Formula & Symmetry & Method & Hyperbolic spectral bandwidth Δ(ħω) [eV] & ⟨ε2^inter⟩ (800–2500 nm) \\
\hline
tetragonal Al3PdRh2 & P4/mmm & DFT (r2SCAN) & 0.00 & 28 \\
monoclinic Pd3Ag2Se6 & C2/m & DFT (r2SCAN) & 0.00 & 37 \\
monoclinic CoLa3C4 & C2/m & DFT (r2SCAN) & 0.00 & 34 \\
rhombohedral Sn2AuTe & R3m & r²SCAN+rVV10 & 0.00 & 61 \\
trigonal V2AlBaO8 & P-3m1 & DFT (r2SCAN) & 0.00 & 1.5 \\
tetragonal RuMgBaP & P4/nmm & r²SCAN+rVV10 & 0.00 & 21 \\
orthorhombic Mg5La & Cmmm & DFT (r2SCAN) & 0.00 & 42 \\
tetragonal AlNi7As2 & I4/mmm & DFT (r2SCAN) & 0.00 & 45 \\
tetragonal ordered Ca2Mg0.5Zn2.5 & P4/mmm & DFT (r2SCAN) & 0.00 & 19 \\
orthorhombic Al2Y3La & Pmc21 & DFT (r2SCAN) & 0.00 & 40 \\
tetragonal GaRh4Sc5 & P4/mmm & DFT (r2SCAN) & 0.00 & 45 \\
tetragonal Pt2PdTi5 & P-4m2 & DFT (r2SCAN) & 0.00 & 53 \\
hexagonal Al9NiCa & P63/mmc & DFT (r2SCAN) & 0.00 & 64 \\
monoclinic GaPdLa4 & C2/c & DFT (r2SCAN) & 0.00 & 52 \\
orthorhombic Zn3Cu4Ir & Immm & DFT (r2SCAN) & 0.00 & 40 \\
tetragonal AuPt4Ca5 & P4/mmm & DFT (r2SCAN) & 0.00 & 39 \\
hexagonal SnPt2Gd & P63/mmc & DFT (r2SCAN) & 0.00 & 26 \\
La2NiPd3Ga4 & P-4m2 & DFT (r2SCAN) & 0.00 & 42 \\
tetragonal GaZnPt2Sr & I-4m2 & DFT (r2SCAN) & 0.00 & 27 \\
La2YPt2 & P4/mbm & DFT (r2SCAN) & 0.00 & 44 \\
orthorhombic Rh8La2As & Amm2 & DFT (r2SCAN) & 0.00 & 58 \\
orthorhombic Pd4Sr3Ge4 & Immm & DFT (r2SCAN) & 0.00 & 30 \\
monoclinic GaAgMg4 & C2/m & DFT (r2SCAN) & 0.00 & 50 \\
Mg5Pd2Ag & Pbam & DFT (r2SCAN) & 0.00 & 31 \\